[GGA-PBEsol] orthorhombic Ge₃Si₂ [Imm2] (remark: doubtful: it relaxed to a cell whose proportions differ from the given one's by over 8%): cell volume = 431.0 Å³, number of formula units Z = 4, volume per atom = 21.55 Å³